With r²SCAN, we obtain for MnNb<sub>2</sub>Ta<sub>5</sub> (space group Pbam, orthorhombic) a formation energy per atom of 0.03 eV atom⁻¹.